Simulation summary

The (100) surface plane of orthorhombic DyCoSn (Pnma, no. 62) (Dy termination above Co) was studied in DFT (r2SCAN), where its work function equals 2.58 eV.
Within DFT (r2SCAN), the (010) surface plane of orthorhombic MnFe2N3 (Imm2, no. 44) is found to have a work function of 4.72 eV.
The (110) surface plane of cubic TiRuFeGe (F-43m, no. 216) (8.3-Å-thick slab) was studied in DFT (r2SCAN) (remark: doubtful: the cells may be in different spin or electronic states, so their differences needn't come from the stated change), where its work function equals 4.32 eV.
Within DFT (r2SCAN), the (331) surface of Nd2Pt2O7 (Fd-3m) (ending in 2 O over NdPt (out of NdPt3) and 2 O) is found to have a work function of 5.10 eV.
The (010) surface plane of triclinic C26H26O2N10S14 (P-1, no. 2) was studied in r2SCAN+rVV10, where its work function equals 3.96 eV.
Within rVV10, a sheet of Mn2Ga2Se5 (two layers, parallel, Se over a deeper Se) is found to have a work function of 4.25 eV.
The (10-14) surface plane of rhombohedral Y4Rh9Ge5 (R-3m, no. 166) (Y termination above Ge) was studied in DFT (r2SCAN), where its work function equals 4.07 eV.
Within DFT (r2SCAN), the (10-17) surface of Ag2Al5 (R-3m) is found to have a work function of 4.18 eV.